{"formula": "Zr2RhGa8", "sg": "P4/mmm", "xc": "DFT (r2SCAN)", "E_above_hull [meV/atom]": 14, "cohesive energy [eV per atom]": 4.12, "DOS at the Fermi level [per eV per atom]": 0.34, "band-structure Sommerfeld coefficient γ_band [mJ/(mol K²)]": 8.7, "density ρ [g/cc]": 7.52}
{"formula": "KZnBi", "sg": "P63/mmc", "xc": "r2SCAN+rVV10", "E_above_hull [meV/atom]": 0.0, "cohesive energy [eV per atom]": 2.08, "DOS at the Fermi level [per eV per atom]": 0.015, "band-structure Sommerfeld coefficient γ_band [mJ/(mol K²)]": 0.09, "density ρ [g/cc]": 5.32, "formation energy with SOC [eV per atom]": -0.349}
{"formula": "AgAl2", "sg": "P4/nmm", "xc": "DFT (r2SCAN)", "E_above_hull [meV/atom]": 10, "cohesive energy [eV per atom]": 3.37, "DOS at the Fermi level [per eV per atom]": 0.28, "band-structure Sommerfeld coefficient γ_band [mJ/(mol K²)]": 1.98, "density ρ [g/cc]": 5.51}
{"formula": "Y2RhPt3In2", "sg": "P3m1", "xc": "DFT (r2SCAN)", "E_above_hull [meV/atom]": 28, "cohesive energy [eV per atom]": 5.42, "DOS at the Fermi level [per eV per atom]": 0.41, "band-structure Sommerfeld coefficient γ_band [mJ/(mol K²)]": 7.76, "density ρ [g/cc]": 11.38, "formation energy with SOC [eV per atom]": -0.959}
{"formula": "MgAg2Al", "sg": "P4/mmm", "xc": "DFT (r2SCAN)", "E_above_hull [meV/atom]": 36, "cohesive energy [eV per atom]": 2.88, "DOS at the Fermi level [per eV per atom]": 0.20, "band-structure Sommerfeld coefficient γ_band [mJ/(mol K²)]": 1.92, "density ρ [g/cc]": 6.53}
{"formula": "FeNi3", "sg": "P-6m2", "xc": "DFT (r2SCAN)", "E_above_hull [meV/atom]": 127, "cohesive energy [eV per atom]": 4.66, "DOS at the Fermi level [per eV per atom]": 0.75, "band-structure Sommerfeld coefficient γ_band [mJ/(mol K²)]": 7.08, "density ρ [g/cc]": 8.87}
{"formula": "ZrCuP", "sg": "P4/nmm", "xc": "DFT (r2SCAN)", "E_above_hull [meV/atom]": 118, "cohesive energy [eV per atom]": 5.24, "DOS at the Fermi level [per eV per atom]": 0.20, "band-structure Sommerfeld coefficient γ_band [mJ/(mol K²)]": 1.41, "density ρ [g/cc]": 6.92}
{"formula": "ordered Hf0.5Ti0.5C", "sg": "R-3m", "xc": "DFT (r2SCAN)", "E_above_hull [meV/atom]": 47, "cohesive energy [eV per atom]": 7.55, "DOS at the Fermi level [per eV per atom]": 0.12, "band-structure Sommerfeld coefficient γ_band [mJ/(mol K²)]": 0.58, "density ρ [g/cc]": 9.17, "formation energy with SOC [eV per atom]": -0.987}
{"formula": "Sc4Co2Ag", "sg": "R-3m", "xc": "DFT (r2SCAN)", "E_above_hull [meV/atom]": 148, "cohesive energy [eV per atom]": 4.19, "DOS at the Fermi level [per eV per atom]": 0.60, "band-structure Sommerfeld coefficient γ_band [mJ/(mol K²)]": 9.94, "density ρ [g/cc]": 5.23}
{"formula": "Ti3Ru4Si", "sg": "R-3m", "xc": "DFT (r2SCAN)", "E_above_hull [meV/atom]": 13, "cohesive energy [eV per atom]": 6.38, "DOS at the Fermi level [per eV per atom]": 0.05, "band-structure Sommerfeld coefficient γ_band [mJ/(mol K²)]": 0.96, "density ρ [g/cc]": 8.63}
{"formula": "TiSnTe4", "sg": "P2/m", "xc": "r2SCAN+rVV10", "E_above_hull [meV/atom]": 57, "cohesive energy [eV per atom]": 3.52, "DOS at the Fermi level [per eV per atom]": 0.35, "band-structure Sommerfeld coefficient γ_band [mJ/(mol K²)]": 4.98, "density ρ [g/cc]": 6.13, "formation energy with SOC [eV per atom]": -0.457}
{"formula": "Pd2Cu3", "sg": "P4/mmm", "xc": "DFT (r2SCAN)", "E_above_hull [meV/atom]": 8, "cohesive energy [eV per atom]": 4.09, "DOS at the Fermi level [per eV per atom]": 0.28, "band-structure Sommerfeld coefficient γ_band [mJ/(mol K²)]": 3.30, "density ρ [g/cc]": 10.41}
{"formula": "Sc3TiIr4", "sg": "P4/mmm", "xc": "DFT (r2SCAN)", "E_above_hull [meV/atom]": 20, "cohesive energy [eV per atom]": 6.72, "DOS at the Fermi level [per eV per atom]": 0.41, "band-structure Sommerfeld coefficient γ_band [mJ/(mol K²)]": 7.68, "density ρ [g/cc]": 12.18, "formation energy with SOC [eV per atom]": -1.046}
{"formula": "Sr2Au7Sb", "sg": "P-4m2", "xc": "DFT (r2SCAN)", "E_above_hull [meV/atom]": 88, "cohesive energy [eV per atom]": 3.52, "DOS at the Fermi level [per eV per atom]": 0.28, "band-structure Sommerfeld coefficient γ_band [mJ/(mol K²)]": 6.7, "density ρ [g/cc]": 11.96, "formation energy with SOC [eV per atom]": -0.504}
{"formula": "CuBi", "sg": "Pmma", "xc": "r2SCAN+rVV10", "E_above_hull [meV/atom]": 78, "cohesive energy [eV per atom]": 3.26, "DOS at the Fermi level [per eV per atom]": 0.29, "band-structure Sommerfeld coefficient γ_band [mJ/(mol K²)]": 1.38, "density ρ [g/cc]": 10.45, "formation energy with SOC [eV per atom]": 0.102}
{"formula": "BaRu2In9", "sg": "P6/mmm", "xc": "DFT (r2SCAN)", "E_above_hull [meV/atom]": 41, "cohesive energy [eV per atom]": 3.33, "DOS at the Fermi level [per eV per atom]": 0.34, "band-structure Sommerfeld coefficient γ_band [mJ/(mol K²)]": 9.6, "density ρ [g/cc]": 7.72}